{"compound": "LaPtAuSi2 (100) surface", "space_group": "P4/nmm", "system": "film 6.5 angstroms in thickness", "method": "AM05", "remark": "doubtful: it includes the strain energy of another functional's geometry", "surface energy [J/m²]": 1.54}